Computed values

ScGa3N4 (Cm); r²SCAN with the gap of HSE06, with independent particles; film k at 532 nm 0.00; Re(ñ) of the film at 532 nm 2.41